Computed values

compound, space group, case, theory, remark, result
SrMg2SnSi, I4mm, -, r²SCAN, -, volume 25 Å^3/atom
ZrTi2AgN, P4/mmm, -, HSE, -, density of states within about 0.2 eV of the Fermi energy 0.458 states/eV per atom; VRH shear modulus G 97.76 GPa; Hill-averaged Young's modulus 247.0 GPa; stiffness matrix element C11 322.7 GPa; stiffness matrix element C12 112.3 GPa; stiffness matrix element C13 83.36 GPa
Pb2(BO3)Br, P321, Se on Br's site, r2SCAN with HSE06 band edges, -, number of unpaired electrons per defect of charge +3 0.00; number of unpaired electrons per defect of charge 0 1; number of unpaired electrons per defect of charge -1 0.00
LaAuO3, Pbcm, at 600 K, r²SCAN, -, lattice contribution to the thermal conductivity 4.0 W/m-K; lattice contribution to thermal conductivity in the isotopically pure limit 4.1 W/m-K; lattice thermal conductivity at a grain size of 100 nm 2.8 W/m-K; lattice thermal diffusivity (D_lat) 1.6 mm²/s; volumetric heat capacity at constant volume 2.58 MJ/(m³ K); heat-capacity-weighted mean anharmonic linewidth relative to frequency (%) 3.8
HfTi4N, C2/c, (310)-oriented surface, r²SCAN, -, surface energy per unit area 2.3 J m-2
Cu4Al7TiS16, R-3m, -, r²SCAN, -, ρ_calc 3.41 g/cc; cohesive energy 4.33 eV atom⁻¹; density of states at the Fermi level 0.483 per eV per atom
Ba2NiH6, Cmce, -, r2SCAN + SOC, -, energy separation of the spin-split valence bands 0.00 meV; linear-in-k valence-band spin-splitting parameter 0.00 eV Å; conduction-electron spin splitting 0.00 meV; CB spin-splitting coefficient α 0.00 eV Å
TiNi2Si2, I4/mmm, -, MACE-MPA-0 (machine-learned potential), -, lowest q = 0 optical phonon frequency ν_opt (minus sign if imaginary) 166.2 cm⁻¹
CaAuGa, Pnma, -, r²SCAN, -, real part ε_1 of the complex permittivity for 633 nm light 0.37; imaginary dielectric function ε_2(633 nm) 15
Fm-3m Al(100) on Fm-3m PaN(100), -, -, r2SCAN+rVV10, -, work of separation (WoS) 2.11 J m-2; minimum atom–atom distance between film and substrate 1.99 Å; contact potential difference Φ(film) − Φ(substrate) 1.57 eV
KGaPo2, I4/mcm, "(100)-oriented surface, 8.7 Å film", r²SCAN, -, surface energy per unit area 0.2 J m-2
BiSiTe3, P-31m, -, r2SCAN shifted to the HSE06 gap + SOC, -, long-wavelength refractive index 4.17; electronic dielectric constant 17.4; RI at 589 nm 4.36; long-wavelength birefringence 0.538; optical anisotropy Δn (589 nm) 0.509; optical absorption edge at 1 μm⁻¹ (direct transitions only) 0.74 eV
CaHfTi2O7, P-1, "Hf vacancy, site 2i at 0.25 1.0 0.48, in the growth that favours it most", r2SCAN with HSE06 band edges, -, formation energy at the VBM for charge state +3 1.84 eV; formation energy at the VBM for charge state +1 3.92 eV; formation energy at the VBM for charge state 0 5.44 eV; formation energy at the VBM for charge state -1 7.71 eV; formation energy at the VBM for charge state -2 9.94 eV
Zr3GeB, Cmcm, -, r²SCAN, -, resistivity–mean free path product along the worst axis 30.8 ×10⁻¹⁶ Ω m²
Cu4Si2Te3Se3, P1, -, HSE, -, formation energy referenced to the Cc phases of Cu2SiSe3 and Cu2SiTe3 16.65 meV per atom
CaMg3Ta2N6, P1, on the lattice of CaMg3As2N6, GGA-PBEsol, -, lowest q = 0 optical phonon frequency ν_opt (minus sign if imaginary) 133.9 cm⁻¹; mean electronic dielectric constant ε_∞ 5.476; directionally averaged long-wavelength refractive index 2.340
Pd2Cu2Au7, Immm, -, r²SCAN, -, unscreened free-carrier plasma energy ħω_p 6.15 eV; minimum unscreened plasma energy over polarizations 5.38 eV; −Re(ε)/Im(ε) at a wavelength of 633 nm 0.48; solar absorptance of an opaque sample 32 %; visible light transmittance of a 10 nm film 32 %; width of the energy range where the principal components of Re ε differ in sign 0.00 eV
TaW4Ru, P-3m1, -, PBEsol+DMFT, -, maximum PM-phase persistent d-shell moment 0.189 μB; largest instantaneous d-shell moment m_inst 1.544 μB; mass enhancement factor 1.075
LiIr2SnGe2, P63/mmc, -, r²SCAN, -, K_0 154 GPa
Co3TiS5, C2/m, -, r2SCAN+rVV10, the magnetic order is undecided, net magnetic moment μ 0.1 μB per atom
β-YF3-type YF3 (010) with a Ta (110) overlayer, -, -, r2SCAN+rVV10 with HSE06 band edges, -, n-type SBH 3.34 eV
NiSbTe, P2_1/c, -, r²SCAN, -, calculated band gap E_g 0.0 eV
TaPd3, -, "slab model of the (10-10) surface, about 14 Å thick ({10-10} on the underlying hexagonal axes), with Ni for the outermost Pd", HSE, -, E_vac − E_F 4.8 eV
BiScS2, P3m1, -, r2SCAN+rVV10, -, V_zz(Bi) 73.6 ×10²¹ V/m²; quadrupole asymmetry parameter for bismuth 0.00; unsigned quadrupole coupling constant (QCC) of Bi 751 MHz; highest zero-field quadrupole resonance frequency of the Bi nuclei 125 MHz; V_zz(Sc) -0.48 ×10²¹ V/m²; quadrupole asymmetry parameter for scandium 0.00
V5Te2, I4/mmm, -, vdW-DF3-opt1, -, density of states within about 0.2 eV of the Fermi energy 0.963 states/eV per atom
Ca3Si2As4, C2/c, -, r²SCAN, -, average volume of calcium atoms by Bader partitioning 14.6 Å³; average volume of silicon atoms by Bader partitioning 14.0 Å³; average volume of arsenic atoms by Bader partitioning 36.2 Å³
RbPt4Sn12, Im-3, -, "Eliashberg theory (on r2SCAN's linear response, with PBEsol's spin-orbit correction)", -, "Sommerfeld coefficient γ (r2SCAN, SOC-corrected where applicable) 22.18 mJ/(mol K²); superconducting transition temperature from anisotropic Eliashberg theory in r2SCAN, including any correction for spin-orbit coupling 0.5 K; electron-phonon coupling constant λ 0.49; superconducting T_c within the isotropic approximation to Eliashberg theory 0.5 K; r2SCAN London penetration depth λ_L in the clean limit, including any SOC correction 91 nm; ξ_clean (r²SCAN, incl. spin-orbit coupling correction, if any) 731 nm"
Ba3Al3Si2, P6_3/mmc, -, r²SCAN, -, K_0 46 GPa
Sr2CdTeO6, C2/m, -, DFT-LDA, -, m_e* 0.37 m₀
TaCo4Zn3, I4/mmm, -, r²SCAN, -, abs(m_spin) on Co (SOC) 1.25 μB
La6BO6N3, Cmcm, -, r2SCAN + SOC, "The undoped crystal's own electrons and holes change the coefficient by 10 μV/K or more up to 10¹⁸ per cm³ at 900 K, and the second set's often at heavier doping and lower temperature too. Those values hang on the gap, and on giving electrons and holes the same relaxation time. r2SCAN usually makes a gap too narrow. HSE06 gives these bands a gap of 2.02 eV", intrinsic Seebeck coefficient at 900 K with DOS scattering -777 μV/K
Ca3Ag4Ga4, Immm, -, r²SCAN, -, shear modulus G 24.2 GPa; elastic modulus (E) 63.4 GPa; Poisson coefficient 0.31; ρ_calc 5.85 g/cc; hydrostatic bulk modulus 48.8 GPa; universal anisotropy factor A_U 1.5